LAK predicts that NaMnSi2O6 (space group C2/c) (spins ferromagnetic) has a net magnetic moment of 0.40 μB/atom. HSE06 hybrid DFT gives Ba1 Fe2 O4 (space group Cmc21, #36) a net magnetic moment of 0.00 μB/atom. DFT (PBEsol) gives Ag1 Ca8 Pd7 (space group Pm-3m, #221) a net magnetic moment of 0.00 μB/atom. r2SCAN meta-GGA predicts that Bi2Ti4O11 (space group C2/m) has a net magnetic moment of 0.00 μB/atom. HSE06+D3 predicts that Ba2AsF (space group Pnma) has a net magnetic moment of 0.00 μB/atom. r2SCAN meta-GGA predicts that Co4 Pd5 (space group I4/mmm, #139) has a net magnetic moment of 1.07 μB/atom. r2SCAN meta-GGA predicts that Bi1 S1 Sb1 (space group C2/m, #12) has a net magnetic moment of 0.00 μB/atom. DFT-LDA predicts that Co1 Pt5 (space group C2/m, #12) (at 16 gigapascals) has a net magnetic moment of 0.49 μB/atom. PBEsol+SOC predicts that Co4 Ni1 Ta1 (space group F-43m, #216) has a net magnetic moment of 0.63 μB/atom. r2SCAN meta-GGA gives Ba2 La1 O6 Pt1 (space group Fm-3m, #225) a net magnetic moment of 0.10 μB/atom. r2SCAN+rVV10 gives C8 Cs1 Te1 (space group Pmmm, #47) (remark: the magnetic order is undecided) a net magnetic moment of 0.02 μB/atom. r2SCAN+rVV10 gives C11H10Cl2N2NiO (space group P-1, #2) a net magnetic moment of 0.07 μB/atom. r2SCAN+rVV10 gives RbNaRhCl6 (space group P312) a net magnetic moment of 0.00 μB/atom. r2SCAN meta-GGA predicts that ScRh2Cu (space group P4/mmm) has a net magnetic moment of 0.15 μB/atom. r2SCAN meta-GGA gives Fe3Te4 (space group R-3) a net magnetic moment of 1.03 μB/atom. r2SCAN+U predicts that Ag1 Cl6 K2 Ni1 (space group I4/m, #87) has a net magnetic moment of 0.10 μB/atom.